Calculated properties

Within rev-vdW-DF2, TeSe2 (Cmmm) is found to have a unit-cell volume of 178.3 Å³, a number of formula units Z of 2 and a volume per atom of 29.72 Å³.

Sr<sub>2</sub>TaNbO<sub>7</sub> (Amm2, No. 38) was studied in r2SCAN, where its volume of the unit cell (Z = 4) equals 618.3 Å³ and its volume per atom equals 14.05 Å³.